Simulation summary

## CaW2O2(PO4)2 in Fddd
r2SCAN+U results
mean spin splitting ⟨ΔE_s⟩ of the filled bands (topmost 1 eV): 0.600 eV
average spin splitting in the lowest 1 eV of unoccupied states: 0.26 eV
altermagnetic stabilisation energy, min E_other − min E_AM: 1.4 meV per magnetic atom